{"formula": "LiCs2PO4", "sg": "Cmc21", "case": "neutral hydrogen interstitial defect, supercell of 32 atoms", "xc": "PBEsol+D3(BJ)", "net spin moment of the cell [μB]": 0.945}
{"formula": "Mg2AgAlS4", "sg": "I-42m", "case": "Fe substituting for Mg, 1 in 16", "xc": "PBEsol", "net spin moment of the cell [μB]": 4, "largest spin moment on one atom [μB]": 3.171}
{"formula": "KNbO3", "sg": "Pm", "case": "Rh substituting for Nb, 1 in 6", "xc": "r2SCAN+D3(BJ)", "net spin moment of the cell [μB]": 2, "largest spin moment on one atom [μB]": 0.865}
{"formula": "CoGaB2O6", "sg": "R-3", "case": "neutral O vacancy, 40-atom cell", "xc": "r2SCAN+rVV10", "net spin moment of the cell [μB]": 14, "largest spin moment on one atom [μB]": 2.958}
{"formula": "PbSr4O5", "sg": "I4", "case": "neutral copper interstitial defect, supercell of 30 atoms", "xc": "r2SCAN", "net spin moment of the cell [μB]": 1, "largest spin moment on one atom [μB]": 0.114}
{"formula": "GeAs2Te4", "sg": "R-3m", "case": "germanium-site titanium, 1-in-4 replacement", "xc": "LDA+SOC", "remark": "doubtful: the moment doesn't fit the electron count, so bands are partly filled on this k-mesh", "net spin moment of the cell [μB]": 0.548, "largest spin moment on one atom [μB]": 0.507, "largest orbital moment on one atom, in size [μB]": 0.009}
{"formula": "Mg2SrH6", "sg": "P-31m", "case": "magnesium-site gold, 1-in-6 replacement", "xc": "r2SCAN", "net spin moment of the cell [μB]": 0.999, "largest spin moment on one atom [μB]": 0.243}
{"formula": "α-V2Zn3O8", "case": "zinc-site iron (site 1 of 2), 1-in-6 replacement", "xc": "r2SCAN", "net spin moment of the cell [μB]": 4, "largest spin moment on one atom [μB]": 3.476}
{"formula": "ZrGeO4", "sg": "I41/a", "case": "V substituting for Ge, 1 in 8", "xc": "LDA", "net spin moment of the cell [μB]": 1, "largest spin moment on one atom [μB]": 0.987}
{"formula": "wolframite-type NbScO4", "case": "scandium-site tantalum, 1-in-4 replacement", "xc": "r2SCAN+rVV10", "net spin moment of the cell [μB]": 2, "largest spin moment on one atom [μB]": 0.455}
{"formula": "Ga2SrO4", "sg": "Ama2", "case": "neutral interstitial oxygen, supercell of 42 atoms", "xc": "LDA", "net spin moment of the cell [μB]": 2, "largest spin moment on one atom [μB]": 1.241}
{"formula": "Al11Co", "sg": "P-3m1", "case": "neutral boron interstitial defect, supercell of 48 atoms", "xc": "LDA", "remark": "doubtful", "net spin moment of the cell [μB]": 0.000}
{"formula": "WZn2CuO6", "sg": "P1", "case": "neutral vacancy on the oxygen sublattice (site 1 of 6), supercell of 30 atoms", "xc": "r2SCAN+rVV10", "net spin moment of the cell [μB]": 1, "largest spin moment on one atom [μB]": 0.479}
{"formula": "Ti3SiO8", "sg": "Cm", "case": "neutral vacancy on the oxygen sublattice (site 6 of 8), supercell of 36 atoms", "xc": "vdW-DF-C09", "net spin moment of the cell [μB]": 1.994, "largest spin moment on one atom [μB]": 0.398}
{"formula": "Sr2ZnGe2OS6", "sg": "P-421m", "case": "N substituting for S (next to 1 Ge), 1 in 12", "xc": "HLE16", "net spin moment of the cell [μB]": 0.998, "largest spin moment on one atom [μB]": 0.724}
{"formula": "PdMnO4", "sg": "P21/c", "case": "palladium-site copper, 1-in-6 replacement", "xc": "r2SCAN", "remark": "doubtful: the moment doesn't fit the electron count, so bands are partly filled on this k-mesh", "net spin moment of the cell [μB]": 2.734, "largest spin moment on one atom [μB]": 2.493}
{"formula": "4Hb-TaS2", "case": "tantalum-site nickel (site 1 of 2), dopant: Ni, 8.33%", "xc": "rVV10", "remark": "doubtful", "net spin moment of the cell [μB]": 0.747}
{"formula": "AuPt9V2", "sg": "P4/mmm", "case": "neutral vacancy on the platinum sublattice (site 1 of 4), supercell of 24 atoms", "xc": "v2-sregTM", "remark": "doubtful", "net spin moment of the cell [μB]": 1.965}
{"formula": "VPbAsO6", "sg": "P312", "case": "neutral lithium interstitial defect, supercell of 27 atoms", "xc": "r2SCAN+rVV10", "net spin moment of the cell [μB]": 1, "largest spin moment on one atom [μB]": 0.311}
{"formula": "HfLi2Na2O4", "sg": "C2/m", "case": "neutral vacancy on the sodium sublattice, supercell of 27 atoms", "xc": "PBEsol", "net spin moment of the cell [μB]": 1, "largest spin moment on one atom [μB]": 0.176}
{"formula": "ZnAl2Te4", "sg": "P-42m", "case": "Ni substituting for Al, 1 in 8", "xc": "HSE06", "net spin moment of the cell [μB]": 3, "largest spin moment on one atom [μB]": 1.404}
{"formula": "HgRb6S4", "sg": "P63mc", "case": "mercury-site gold, 1-in-4 replacement", "xc": "PBEsol", "net spin moment of the cell [μB]": 1, "largest spin moment on one atom [μB]": 0.236}
{"formula": "ordered Mg0.4Hg0.2Zn0.4Se", "sg": "I-4m2", "case": "selenium-site phosphorus (next to 4 Mg), 1-in-25 replacement", "xc": "r2SCAN", "remark": "doubtful", "net spin moment of the cell [μB]": 0.491, "largest spin moment on one atom [μB]": 0.170}
{"formula": "CuBS2", "sg": "I-42d", "case": "boron-site gold, 1-in-8 replacement", "xc": "SCAN+rVV10", "remark": "doubtful: the moment doesn't fit the electron count, so bands are partly filled on this k-mesh", "net spin moment of the cell [μB]": 0.990, "largest spin moment on one atom [μB]": 0.099}